Simulation summary

At the HSE06 level, ClCs2Cu4F11 (space group C2) shows a conventional cell volume of 582.5 Å³ and a number of atoms in the cell of 36.

At the HISS level, the silver bismuth sulfide Ag3BiS4 (space group I-42m) shows a cell volume V (16 atoms) of 401.9 Å³.

At the r2SCAN level, Al2C2O2ScY (space group R-3m) shows a unit-cell volume (hexagonal axes, Z = 3) of 300.2 Å³.

At the r2SCAN+D4 level, Sb5Te4 (space group P-3m1) shows a volume of the unit cell (9 atoms) of 284.6 Å³.

According to PET-MAD-S 1.6+D3(BJ) (machine-learned potential), Ga4S2SeTe (space group P3m1) has a unit cell volume of 193.3 Å³, a number of formula units Z of 1 and a volume per atom of 24.16 Å³.

At the MACE-MPA-0+D3(BJ) (machine-learned potential) level, AgIn2LiS2Se2 (space group C2) shows a unit cell volume (16 atoms) of 397.3 Å³.

At the r2SCAN+rVV10 level, Y4AgTe2Se (space group P2/m) shows a cell volume of 216.1 Å³ and a number of formula units Z of 1.

At the r2SCAN level, Pt5Sb2 (space group C2/c) shows a unit cell volume of 519.7 Å³ and a number of formula units Z of 4.

At the PBE level, the zirconium titanium silicide ZrTiSi4 (space group F222) shows a unit cell volume of 372.2 Å³ and a number of atoms in the cell of 24.

At the HSE06 level, potassium tetracyanoplatinate (K2Pt(CN)4) (space group P2_1/c) shows a unit-cell volume of 469.3 Å³ and a number of formula units Z of 2.

At the r2SCAN level, the strontium silver selenide SrAg2Se2 (space group P-3m1) shows a unit cell volume of 124.2 Å³ and a number of formula units Z of 1.

According to rev-vdW-DF2, the potassium rhodium selenide KRhSe2 (space group R-3m) has a cell volume V (hexagonal axes) of 273.3 Å³, a number of formula units Z of 3 and a volume per atom of 22.77 Å³.

At the r2SCAN level, the rubidium potassium copper arsenide Rb2K3CuAs2 (space group P6_3/mmc) shows a cell volume V of 565.1 Å³ and a number of formula units Z of 2.

At the r2SCAN+D3(BJ) level, AgAuBr2Cl2 (space group P-1) shows a volume of the conventional unit cell (12 atoms) of 312.2 Å³ and a volume per atom of 26.02 Å³.

At the LAK level, chalcopyrite lithium gallium telluride shows a unit cell volume (16 atoms) of 508.3 Å³.

At the r2SCAN level, the radium copper beryllium oxide Ra3CuBeO5 (space group P2_1/m) shows a unit cell volume (Z = 2) of 385.0 Å³.